crystal; space group; case; functional; remark; result
ScZrFeIr; No. 216; -; r2SCAN meta-GGA; -; calculated band gap 0.00 eV
wolframite-type MgMoO4; P2/c; F on O's site, site 4g at 0.28 0.39 0.06; r2SCAN with HSE06 band edges; further charges may be stable; "ε(1+/0) − Ev 2.91 eV; Ec − ε(1+/0) 1.03 eV"
La3ScTe6; No. 58; -; r2SCAN+rVV10; -; "Bader volume averaged over La sites 23.2 Å³; Bader volume averaged over Sc sites 11.9 Å³; Bader volume averaged over Te sites 40.4 Å³"
CdHgZn4Se2Te4; C2; -; Stillinger-Weber (force field); -; "VRH shear modulus G 21.70 GPa; VRH-averaged elastic modulus E 57.42 GPa; maximum zone-centre phonon frequency ω_max of the modelled cell 301.1 cm⁻¹; formation energy referenced to the Imm2 phases of HgZn2SeTe2 and CdZn2SeTe2 -0.068 meV per atom; ν (Hill average) 0.323; speed of sound (longitudinal, polycrystalline) 3.684 km/s"